Calculated properties

At the r2SCAN meta-GGA level, Zr3O (space group R-3c) shows an elastic constant C11 of 216 GPa, an elastic constant C12 of 113 GPa, an elastic constant C13 of 91.5 GPa, an elastic constant C33 of 232 GPa, an elastic constant C44 of 79.8 GPa and an elastic constant C14 of -16.2 GPa.
According to r2SCAN+rVV10, orthorhombic selenium monosulfide (space group P2₁2₁2₁, orthorhombic) has an elastic constant C44 of 10.9 GPa, an elastic constant C55 of 9.7 GPa and an elastic constant C66 of 7.3 GPa.
At the r2SCAN meta-GGA level, CaPt2AlGe (space group P4/nmm) shows an elastic constant C11 of 138 GPa, an elastic constant C12 of 76.8 GPa, an elastic constant C13 of 111 GPa, an elastic constant C33 of 189 GPa, an elastic constant C44 of 48.1 GPa and an elastic constant C66 of 1.7 GPa.
According to r2SCAN meta-GGA, Mn2TiTe4 (space group C2/m) has an elastic constant C11 of 83.0 GPa, an elastic constant C12 of 37.7 GPa, an elastic constant C13 of 29.1 GPa, an elastic constant C22 of 80.0 GPa, an elastic constant C23 of 32.4 GPa and an elastic constant C33 of 90.0 GPa.
At the r2SCAN meta-GGA level, tetragonal Al₂Pd₂Y (space group P4/nmm, tetragonal) shows an elastic constant C11 of 134 GPa, an elastic constant C12 of 93.5 GPa, an elastic constant C13 of 113 GPa, an elastic constant C33 of 135 GPa, an elastic constant C44 of 39.1 GPa and an elastic constant C66 of 23.4 GPa.
According to r2SCAN+U, orthorhombic AlFeO₃ has an elastic constant C11 of 337 GPa, an elastic constant C12 of 145 GPa, an elastic constant C13 of 131 GPa, an elastic constant C22 of 319 GPa, an elastic constant C23 of 144 GPa and an elastic constant C33 of 309 GPa.
At the r2SCAN meta-GGA level, CaMg2Pt2 (space group P4/mbm) shows an elastic constant C11 of 143 GPa, an elastic constant C12 of 100 GPa, an elastic constant C13 of 42.2 GPa, an elastic constant C33 of 221 GPa, an elastic constant C44 of 32.1 GPa and an elastic constant C66 of 37.2 GPa.
At the r2SCAN meta-GGA level, Y3ZrIn4 (space group P4/mmm) (remark: elastically unstable) shows an elastic constant C11 of 56.7 GPa, an elastic constant C12 of 88.4 GPa, an elastic constant C13 of 57.9 GPa, an elastic constant C33 of 86.1 GPa, an elastic constant C44 of 47.6 GPa and an elastic constant C66 of 49.4 GPa.
At the r2SCAN+rVV10 level, monoclinic CsGa₃S₅ (space group P2₁/c, monoclinic) shows an elastic constant C11 of 33.4 GPa, an elastic constant C12 of 11.3 GPa, an elastic constant C13 of 12.5 GPa, an elastic constant C22 of 55.4 GPa, an elastic constant C23 of 16.5 GPa and an elastic constant C33 of 51.6 GPa.
According to r2SCAN meta-GGA, rhombohedral AgAl₄Ge₂La (space group R3̄m, rhombohedral) has an elastic constant C11 of 154 GPa, an elastic constant C12 of 48.6 GPa, an elastic constant C13 of 45.1 GPa, an elastic constant C33 of 152 GPa, an elastic constant C44 of 43.9 GPa and an elastic constant C14 of 13.2 GPa.
According to r2SCAN+rVV10, monoclinic PTe₅Y₅ (space group C2/m, monoclinic) has an elastic constant C46 of 0.6 GPa.
At the r2SCAN meta-GGA level, rhombohedral O₁₅Sc₁₆ (space group R3̄m, rhombohedral) shows an elastic constant C11 of 308 GPa, an elastic constant C12 of 106 GPa, an elastic constant C13 of 129 GPa, an elastic constant C33 of 291 GPa, an elastic constant C44 of 112 GPa and an elastic constant C14 of 19.8 GPa.